Calculated properties

tetragonal ordered Hf₁.₅Ti₀.₅Pd (P4mm, tetragonal), -1.6% biaxial strain in the (001) plane / TM / DOS within ~0.2 eV of EF 0.688 states/eV per atom / strain energy per atom 3.196 meV/atom / direction-averaged in-plane stress σip (positive for tension) -1.725 GPa
SnSiP2 (I-42d) / DFT-PBEsol / DOS within ~0.2 eV of EF 0.122 states/eV per atom